DFT results

monoclinic BaAcTcN4 in P21/m by DFT (r2SCAN) => electron effective mass at 3° from the c axis 0.82 m_0, conduction-band effective mass along b 0.85 m_0, effective electron mass at 3° to the a* axis 4.5 m_0
CaIrGa in Imma by DFT (r2SCAN) => plasma frequency ω_p 5.04 eV, Fermi-surface rms average of v_F 6.41 ×10⁵ m/s, interconnect figure of merit ρλ 13.4 ×10⁻¹⁶ Ω m², min. plasma freq. 3.70 eV, maximum plasma energy ħω_p 5.91 eV, product of resistivity and electron mean free path along the most favourable axis 10.3 ×10⁻¹⁶ Ω m²
AgGaP2Se6 in Pbca by r2SCAN+rVV10 => theoretical smallest direct gap 1.89 eV [observed: band gap 2.6 eV (α, orthorhombic)]
monoclinic Sr2ScZrO6 in C2/m by DFT (r2SCAN) => partial DOS of Sr 4d states at E_F per eV and Sr atom 0.073, partial DOS of Sc 3d states at E_F per eV and Sc atom 0.025, partial DOS of Zr 4d states at E_F per eV and Zr atom 0.020, partial DOS of O 2p states at E_F per eV and O atom 0.98
monoclinic Cs2SiSeS2 in C2/m by r2SCAN+rVV10 => convex hull distance ΔE_hull 3 meV/atom, cohesive energy E_c 3.84 eV/atom, ρ 3.55 g/cm³
tetragonal PdO in P42/mmc, electrons by r2SCAN+SOC (remark: The undoped crystal's own electrons and holes change the coefficient by 10 μV/K or more up to 10²¹ per cm³ at 300 K, up to 10²¹ at 600 K and up to 10²¹ at 900 K, and the second set's often at heavier doping and lower temperature too. Those values, of which some even have their sign reversed, hang on the overlap, and on giving electrons and holes the same relaxation time. r2SCAN can close a real gap) => peak relaxation-time-normalized power factor at 300 K 3.4 ×10¹⁰ W/(m K² s), peak relaxation-time-normalized power factor at 600 K 2.2 ×10¹⁰ W/(m K² s), peak relaxation-time-normalized power factor at 900 K 0.92 ×10¹⁰ W/(m K² s)
β-(AlxGa1−x)2O3 (x = 0.375)/β-Al0.5In0.25Ga1.25O3 heterostructure grown on β-Al0.75Ga1.25O3(−201) by a dielectric-dependent hybrid+SOC => electron barrier from β-Al0.75Ga1.25O3 into β-Al0.5In0.25Ga1.25O3 -0.396 eV, theoretical bandgap of β-Al0.75Ga1.25O3 5.95 eV, theoretical bandgap of β-Al0.5In0.25Ga1.25O3 5.25 eV
trigonal Na2BeSnAs2 in P3m1 by DFT (r2SCAN) => convex hull distance ΔE_hull 27 meV/atom, cohesive energy E_c 2.94 eV/atom, ρ 3.88 g/cm³, formation energy with SOC -0.447 eV/atom
tetragonal zircon BiVO4 in I41/amd by DFT (r2SCAN) => minimum optical phonon frequency ω_min at the Γ point (imaginary modes negative) 64.87 cm^-1
tetragonal Ag8Pb in I4/mmm by DFT (PBEsol) (remark: without LO-TO splitting) => highest-frequency Γ mode without LO–TO splitting 149 cm^-1
monoclinic Tl2UPuBr8 in P2/m by r2SCAN+U shifted to the HSE06 gap => theoretical energy difference ΔE (absorption onset minus band gap) 0.01 eV, direct absorption coefficient at 589 nm 0.37 per μm, ideal solar conversion efficiency of a 0.5 micron thick PV cell without phonon-assisted absorption 11.3 %
monoclinic Li2CS3 in P21/m by HISS => theoretical lowest direct band-gap energy E_dir 2.993 eV
orthorhombic Sc4GeCl6 in Pbam by r2SCAN+rVV10 => partial DOS of Sc 3d states at E_F per eV and Sc atom 0.91, partial DOS of Ge 4s states at E_F per eV and Ge atom 0.001, partial DOS of Ge 4p states at E_F per eV and Ge atom 0.038, partial DOS of Cl 3p states at E_F per eV and Cl atom 0.038
Mn2Ga2Se5 in P-3m1 by r2SCAN+rVV10 => ΔE to next VB (same spin) 0.44 eV
tetragonal MgIn9Bi2 in P4/mmm by DFT (r2SCAN) => shortest In–In distance 3.22 Å, minimum magnesium–indium bond distance d_min 3.22 Å, minimum indium–bismuth bond distance d_min 3.25 Å
monoclinic Mg3Cd2HgTe6 in Cm, +3% uniaxial strain along [100] by vdW-DF2 => conduction-band effective mass 0.09 m_0
monoclinic ScVO2(SeO3)2 in P21/c by hybrid DFT (HSE06) => high-frequency dielectric constant 3.35, refractive index (RI) 1.83, birefringence 0.119, reflectivity below the band gap 0.086, electronic polarizability α_e 18.4 Å³ per formula unit
hexagonal Pd6Ge2Si in P-62m by optPBE-vdW => cell volume per atom 15.3 Å³/atom
ScTlGeBr6 in P312 by DFT (PBEsol) => formation energy -1.28 eV/atom
Ho6TlGa2 in Immm by DFT (r2SCAN) (remark: 4f moments left out) => net spin moment 0.00 Bohr magnetons per atom
orthorhombic ScPtZn(130) surface in Cmcm by DFT (r2SCAN) => workfunction 3.81 eV
MnRu2Li in R-3m, at 9 GPa by PBEsol+DMFT => largest paramagnetic-state d-shell local moment at long times 1.179 Bohr magnetons, maximum short-time (τ = 0) d-shell moment 2.302 Bohr magnetons, m*/m_band 1.927
NbP2O7 in P21, at 600 K by DFT (r2SCAN) => κ_ph ∥ a 1.6 W/(m·K), LTC along the b-axis 1.3 W/(m·K), lattice thermal conductivity along the c axis 1.4 W/(m·K)
hexagonal Hf5Ta in P-62m by LDA (VWN) => density of states N(E) averaged over approximately E_F ± 0.2 eV 1.295 states/eV per atom